Simulation summary

Crystal & Symmetry & Theory & Result \\
\hline
Tb2Rh3Si5 & No. 15 & r2SCAN meta-GGA & color coordinate L* 72; CIELAB a* 0.00; b* 3; chroma in the CIE L*a*b* colour space 3 \\
Ba2CaPbF8 & I4/mmm & r2SCAN meta-GGA & E above hull 35 meV/atom; cohesive energy 5.09 eV atom⁻¹; ρ_calc 5.34 g/cm^3; heat of formation with spin-orbit effects included -3.725 eV atom⁻¹ \\
CdGeO3 ilmenite & R-3 & r2SCAN meta-GGA & vibrational free energy F_vib at T = 50 K 68 meV/atom; vibrational free energy F_vib at T = 100 K 66 meV/atom; vibrational free energy F_vib at T = 200 K 57 meV/atom; vibrational free energy F_vib at T = 298 K 40 meV/atom; vibrational free energy F_vib at T = 600 K -45 meV/atom; vibrational free energy F_vib at T = 1000 K -214 meV/atom \\
ordered BaAu3Sn0.5Si0.5 & No. 166 & r2SCAN meta-GGA & density of states at the Fermi level 0.36 per eV per atom \\
YbMn2As2 & No. 164 & r2SCAN meta-GGA & ωp 0.57 eV; root-mean-square Fermi velocity 1.43 ×10⁵ m/s; product of electrical resistivity ρ and carrier mean free path λ 228 ×10⁻¹⁶ Ω m²; minimum plasma frequency 0.48 eV; max. plasma freq. 0.61 eV; ρ × λ (best axis) 207 ×10⁻¹⁶ Ω m² \\
La2Ru2Ga2B & C2/m & r2SCAN meta-GGA & E_form -0.61 eV atom⁻¹ \\
bcc Nb (111) on top of hexagonal Ru (0001) & - & r2SCAN+rVV10 & ideal work of separation (W_sep) 4.60 J/m^2; shortest nearest-neighbor distance across the interface 2.50 Å; work function difference (Nb minus Ru) -1.24 eV \\
FrCaH3 & Pm-3m & r2SCAN meta-GGA & E above hull 13 meV/atom; ρ_calc 4.41 g/cm^3; heat of formation with spin-orbit effects included -0.475 eV atom⁻¹ \\